{"formula": "antiperovskite Ti3InN(100) deposited on B2 TiTc(100)", "xc": "r²SCAN+rVV10", "interface separation energy [J/m²]": 6.38, "shortest distance across the interface [Å]": 2.01, "V_CPD [eV]": -0.37}
{"formula": "TaGe2–InGaAs2(110) interface", "xc": "r²SCAN with HSE06 band edges", "remark": "this method failed a lab check: a barrier's change between two contacts on one III–V crystal; this method failed a lab check: a barrier's change between two nitrides or other such compounds on Si or Ge", "n-type SBH [eV]": -0.13, "p-type SBH [eV]": 0.65}
{"formula": "Sc2SeS", "sg": "R-3m", "xc": "DFT-r2SCAN", "atomic volume [Å³ per atom]": 19.0}
{"formula": "RbEuBr3", "sg": "I4/mcm", "xc": "r²SCAN+rVV10 shifted to the HSE06 gap", "n_o(589 nm)": 1.72, "index of refraction along c at a wavelength of 589 nm": 1.73}
{"formula": "MnGaB", "sg": "Cmmm, #65", "xc": "DFT-r2SCAN", "u_rms(B) along a at 298 K [Å]": 0.059, "root-mean-square displacement of boron atoms along b at 298 K [Å]": 0.078, "298 K rms displacement ⟨u_c²⟩^(1/2) of boron atoms [Å]": 0.069}
{"formula": "VNi6Ga", "sg": "P4/mmm", "xc": "DFT-r2SCAN", "n(V 3d) per atom summed over filled states": 3.9, "centre of gravity of the occupied V 3d states with respect to the Fermi energy [eV]": -2.93, "n(Ni 3d) per atom summed over filled states": 8.8, "centre of gravity of the occupied Ni 3d states with respect to the Fermi energy [eV]": -2.19, "n(Ga 4s) per atom summed over filled states": 1.3, "centre of gravity of the occupied Ga 4s states with respect to the Fermi energy [eV]": -7.64}
{"formula": "Ba2CaPd4Ge3", "sg": "P-4m2", "xc": "DFT-r2SCAN", "resistivity × MFP, worst axis [×10⁻¹⁶ Ω m²]": 38.3}
{"formula": "α-BeCl2", "sg": "Ibam", "case": "Ga on Be's site", "xc": "r²SCAN+rVV10 with HSE06 band edges", "unpaired-electron count n_unp at a net charge of +1": 0.00, "unpaired-electron count n_unp at a net charge of 0": 1, "unpaired-electron count n_unp at a net charge of -1": 0.00, "unpaired-electron count n_unp at a net charge of -3": 0.00}
{"formula": "MoPt12", "sg": "Im-3", "xc": "DFT-PBEsol", "electronic DOS in a window of about ±0.4 eV centered on the Fermi energy [states/eV per atom]": 1.101}
{"formula": "K27Li5Si32", "sg": "R3", "case": "no spin", "xc": "r²SCAN+rVV10", "theoretical density [g cm⁻³]": 1.73, "cohesive energy (E_coh) [eV/atom]": 3.09}
{"formula": "In4AsP3", "sg": "P-43m, #215", "xc": "DFT-r2SCAN", "average static dielectric constant": 13.2, "mean polar phonon frequency [meV]": 39, "average phonon energy [meV]": 24}
{"formula": "spinel Mg2GeO4(111) deposited on hexagonal MoSe2(0001)", "xc": "r²SCAN+rVV10", "interface separation energy [J/m²]": 0.452, "shortest distance across the interface [Å]": 2.95, "interfacial dipole energy [eV]": 0.431}
{"formula": "VOF2", "sg": "P1, #1", "xc": "r²SCAN+U and HSE06", "static dielectric constant ε_0": 9.3}
{"formula": "Mg2GeSe3", "sg": "Imm2, #44", "xc": "DFT-HSE06", "calculated lowest direct bandgap [eV]": 1.84, "calculated band-gap energy (incl. SOC) [eV]": 1.61}
{"formula": "ScPSe4", "sg": "C2/m", "case": "at 300 K", "xc": "r²SCAN+rVV10", "lattice component of thermal conductivity (κ_l) [W/m-K]": 1.8, "lattice contribution to thermal conductivity in the isotopically pure limit [W/m-K]": 1.9, "lattice thermal conductivity including grain-boundary scattering (100 nm grains) [W/m-K]": 1.4, "lattice heat diffusivity [mm²/s]": 1.2, "C_V [MJ/(m³ K)]": 1.47, "heat-capacity-weighted anharmonic phonon linewidth as a percentage of frequency": 1.6}
{"formula": "Cd3PAt3", "sg": "Pm, #6", "xc": "r²SCAN+rVV10", "zz component of the P electric-field-gradient tensor in its principal axis system [×10²¹ V/m²]": 0.68, "asymmetry parameter of the electric field gradient at P": 0.29}
{"formula": "C15H13N3O2S", "sg": "P-1", "xc": "r²SCAN+rVV10", "mean atoms-in-molecules (AIM) basin volume for C [Å^3]": 10.5, "mean atoms-in-molecules (AIM) basin volume for H [Å^3]": 6.5, "mean atoms-in-molecules (AIM) basin volume for O [Å^3]": 19.0, "mean atoms-in-molecules (AIM) basin volume for N [Å^3]": 14.2, "mean atoms-in-molecules (AIM) basin volume for S [Å^3]": 6.2}
{"formula": "NpHS", "sg": "P-6m2, #187", "case": "237Np Mössbauer effect", "xc": "DFT-r2SCAN", "Np Mössbauer isomer shift with respect to NpAl2 [mm/s]": 23}
{"formula": "VRh2Pt", "sg": "Ama2, #40", "xc": "DFT-r2SCAN", "atomic volume [Å³ per atom]": 13.8}
{"formula": "Ca3PdSb2", "sg": "Pnma", "xc": "r²SCAN+rVV10", "d_NN(Pd–Sb) [Å]": 2.73, "d_NN(Ca–Pd) [Å]": 3.01}
{"formula": "Cs2LiAl3F12", "sg": "R-3m, #166", "xc": "DFT-r2SCAN", "ΔE_f [eV/atom]": -3.68}
{"formula": "Ir3Ni5", "sg": "Cmmm, #65", "case": "neutral Ni vacancy defect (VNi) (site 2 of 3), simulation box of 32 atoms", "xc": "DFT-r2SCAN", "avg. 1NN radial relaxation around the defect (+ outward, − inward) [Å]": -0.028, "maximum change in position of a host atom [Å]": 0.035}
{"formula": "tetragonal WSi2(001) deposited on cubic ZnAl2O4(110)", "xc": "r²SCAN+rVV10", "remark": "this method failed a lab check: work of separation", "interface separation energy [J/m²]": 1.80}
{"formula": "SrFeIrO5", "sg": "P-1", "xc": "r²SCAN+U", "first-order pressure coefficient of the electronic gap [meV/GPa]": -4.7, "calculated bandgap volume deformation potential α_V [eV]": 0.34, "calculated dE_g^dir/d ln V [eV]": -0.15, "logarithmic derivative of the magnetic moment with respect to volume": 0.07, "bulk modulus B [GPa]": 72.7}
{"formula": "I-4 Ni3P(110) on I4/mmm HfH2(101)", "xc": "r²SCAN+rVV10", "interface separation energy [J/m²]": 2.92, "shortest distance across the interface [Å]": 1.69, "V_CPD [eV]": 1.07}
{"formula": "Fm-3m ZrC(100) on F-43m GaN(110)", "xc": "r²SCAN+rVV10", "remark": "this method failed a lab check: work of separation", "interface separation energy [J/m²]": 1.19}
{"formula": "Nb6PdAu", "sg": "Pm-3", "xc": "DFT-r2SCAN", "modulus of rigidity [GPa]": 71.8, "tensile modulus [GPa]": 192, "lateral contraction ratio ν": 0.34, "theoretical density [g cm⁻³]": 10.2, "bulk modulus B [GPa]": 194, "universal anisotropy index (5G_V/G_R + K_V/K_R − 6)": 1.1}
{"formula": "InGaAs2", "sg": "R-3m, #166", "xc": "DFT-r2SCAN", "theoretical density [g cm⁻³]": 5.331, "mean nearest-neighbour distance [Å]": 2.509, "length of lattice vector a [Å]": 4.163, "unit-cell parameter c [Å]": 41.63, "mean nearest-neighbor distance d_NN(As) [Å]": 2.440}
{"formula": "MgHfWO6", "sg": "P42nm, #102", "xc": "DFT-r2SCAN", "Mg RMS displacement per axis at 0 K [Å]": 0.051, "Hf RMS displacement per axis at 0 K [Å]": 0.030, "W RMS displacement per axis at 0 K [Å]": 0.027, "O RMS displacement per axis at 0 K [Å]": 0.054}
{"formula": "HfCoNiSn", "sg": "F-43m, #216", "xc": "DFT-r2SCAN", "n(Sn 5s) per atom summed over filled states": 1.3, "centre of gravity of the occupied Sn 5s states with respect to the Fermi energy [eV]": -9.22, "n(Sn 5p) per atom summed over filled states": 3.1, "centre of gravity of the occupied Sn 5p states with respect to the Fermi energy [eV]": -4.41}
{"formula": "Ca2FeIr2", "sg": "Immm, #71", "xc": "r²SCAN+SOC", "MCA constant [MJ/m³]": 0.076, "E_MCA [meV per magnetic atom]": 0.048}
{"formula": "C10H16ClNO", "sg": "P21, #4", "xc": "r²SCAN+rVV10", "C44 [GPa]": 3.2, "C55 [GPa]": 0.9, "C66 [GPa]": 5.2, "C15 [GPa]": 0.8, "C25 [GPa]": 1.9, "C35 [GPa]": 2.6}